IrPt3 [No. 221] by r2SCAN+rVV10 -> unit cell volume (4 atoms) 59.40 Å³, volume per atom 14.85 Å³
CsF6K2U [No. 146] by r2SCAN+U -> unit cell volume (hexagonal axes, 30 atoms) 672.3 Å³
spinel cobalt rhodium oxide by PET-OMat-S+D3(BJ) (machine-learned potential) -> unit cell volume (Z = 8) 621.8 Å³
AsB2In2Sb3 [No. 25] by r2SCAN+D3(BJ)-ATM -> cell volume V 193.8 Å³, number of atoms in the cell 8